## monoclinic YCuW2O8 in P2/c
a calculation of effective masses (r2SCAN on HSE06's structure, without spin-orbit coupling) results
average hole effective mass (r2SCAN): 4.93 m_e
electron DOS mass: 4.12 m_e
lightest principal electron mass: 1.95 m_e
effective electron mass m_n* in the direction of largest mass: 6.35 m_e
interband spacing to the next-higher band at the electron band edge: 0.28 eV
m*_DOS,h: 4.28 m_e

## hexagonal Ru3Ga in P63/mmc, (0001) surface plane, 6.5 Å film
BLYP results
remark: doubtful: it includes the strain energy of another functional's geometry
surface energy per unit area: 1.00 J m⁻²

## rhombohedral CeScS2 in R-3m
PBE results
bulk modulus B: 86 GPa

## Fe3Te in P4/nmm
r2SCAN+rVV10 results
crystal density: 6.89 g cm⁻³
formation energy with respect to competing phases: 128 meV atom⁻¹
cohesive energy: 4.24 eV atom⁻¹
N(E_F): 0.89 per eV per atom

## tetragonal RbTlI2 in P4/mmm
the Bethe-Salpeter equation (on r2SCAN's bands) results
Bethe-Salpeter binding energy E_b of the first singlet exciton: 0.271 eV
energy of the first bright exciton relative to the lowest singlet exciton: 0.000 meV
energy of the first non-dark singlet exciton relative to the lowest singlet: 0.000 meV

## monoclinic SrBeWO5 in C2/c
r2SCAN+U results
mean atomic volume: 12.1 Å³/atom

## LiCrVF6 in P-31c
r2SCAN+U results
crystal density: 3.81 g cm⁻³

## monoclinic ferric arsenate (FeAsO4) in Pc
r2SCAN+U results
crystal density: 3.16 g cm⁻³
formation energy with respect to competing phases: 42 meV atom⁻¹
measured: FeAsO4 (monoclinic, P21/c): density = 4.32 g/cm³ (single crystal, specific gravity)